rhombohedral Al2VO(BO3)2 (R32, #155) by r2SCAN+U → E_hull 89 meV/atom, density 2.74 g/cm3
tetragonal LaRhN (P42/mmc, #131) by DFT (r2SCAN) → EFG V_zz (N) -1.93 ×10²¹ V/m², η_Q(N) 0.12, N NQCC (absolute value) 0.953 MHz, highest ν_NQR(N) 0.743 MHz